First-principles data

InSbS2 (space group R-3m) was studied in r2SCAN+rVV10, where its ε″ (interband, 0.5 eV) equals 0.00, its ε″ (interband, 0.75 eV) equals 0.03, its ε″ (interband, 1 eV) equals 0.46, its ε″ (interband, 1.25 eV) equals 1.0, its ε″ (interband, 1.5 eV) equals 2.3 and its ε″ (interband, 2 eV) equals 9.4.
Within r2SCAN+U, Ca2NiO6Te (space group P2_1/c) (300 K) is found to have a lattice thermal conductivity κL of 5.7 W/m-K, a kL (no isotope scattering) of 5.7 W/m-K, a lattice thermal conductivity at a grain size of 100 nm of 4.1 W/m-K, a phonon thermal diffusivity Dph of 2.1 mm²/s, a ρc_v of 2.76 MJ/(m³ K) and a specific-heat-weighted anharmonic phonon linewidth in percent of frequency of 1.9.
LaRhAs2 (space group R-3m) was studied in DFT (r2SCAN), where its bare plasma frequency ωpl equals 1.09 eV, its square root of the mean-square Fermi velocity equals 4.47 ×10⁵ m/s, its ρ0 × λ equals 213 ×10⁻¹⁶ Ω m², its plasma frequency along the direction where it is lowest equals 0.72 eV, its maximum plasma frequency equals 1.24 eV and its ρ0λ along the best axis equals 175 ×10⁻¹⁶ Ω m².
Within DFT (r2SCAN), Ca6Si3O11(OH)2 (space group P-1) is found to have a C24 of -3.3 GPa, a C25 of 10.1 GPa, a C26 of -5.8 GPa, a C34 of 0.6 GPa, a C35 of -3.5 GPa and a C36 of 0.1 GPa.